At the rVV10 level, HfSe2Te2Zr (P-3m1) shows a B_0 of 31 GPa.
According to DFT (r2SCAN), CsORb (R-3m) has a B_0 of 9 GPa.
At the DFT (r2SCAN) level, ilmenite-type MgSnO3 (R-3) shows a B_0 of 160 GPa.
According to DFT (r2SCAN), Y2Pd4InSi3 (P-4m2) has a B_0 of 131 GPa.
Measurements on Xe (fcc, Fm-3m) at ambient pressure find a bulk modulus of 3.6 GPa. According to HSE06+D3, Xe (Fm-3m) (under 4 GPa) has a B_0 of 20 GPa.
According to DFT (r2SCAN), LiRh3 (Imm2) has a B_0 of 200 GPa.
According to DFT (PBEsol), LaCuP2 (I-4m2) has a B_0 of 101 GPa.
At the DFT (r2SCAN) level, CoPdPt3 (C2/m) shows a B_0 of 228 GPa.
According to DFT (r2SCAN), O6SrTeTi (P-31c) has a B_0 of 103 GPa.
According to r2SCAN+rVV10, AgBaSb (I4_1md) has a B_0 of 47 GPa.
At the DFT (PBEsol) level, Au2CsF4I2Rb (Cm) shows a B_0 of 7 GPa.
At the DFT (r2SCAN) level, Al7Cu2LaY2 (R-3m) shows a B_0 of 92 GPa.
According to DFT (r2SCAN), AgPdCl2F4 (P-1) has a B_0 of 36 GPa.
At the DFT (r2SCAN) level, Hf3MgN4 (R-3m) shows a B_0 of 233 GPa.
At the DFT (r2SCAN) level, CrFeV2 (Fm-3m) shows a B_0 of 113 GPa.
According to DFT (r2SCAN), MnP-type GePt has a B_0 of 160 GPa.
Measurements on Al2O3 (phase not stated) find a bulk modulus of 239 GPa. According to DFT (r2SCAN), Al2O3 (Pbcn) has a B_0 of 256 GPa.
At the SevenNet-l3i5 (machine-learned potential) level, Ir3Mo4Pt (Fmm2) shows a B_0 of 303 GPa.
According to DFT (r2SCAN), Mg2NiP (Amm2) has a B_0 of 81 GPa.
At the DFT (r2SCAN) level, CoRu3Y2 (R-3m) shows a B_0 of 155 GPa.
At the DFT (r2SCAN) level, Pd9Sc2Zn (P4/mmm) shows a B_0 of 162 GPa.
At the DFT (r2SCAN) level, eta-carbide-type Ni2OTi4 shows a B_0 of 171 GPa.
According to DFT (r2SCAN), NScTi2 (Cmmm) has a B_0 of 126 GPa.
At the DFT (r2SCAN) level, FeRhAl2 (P4/mmm) shows a B_0 of 164 GPa.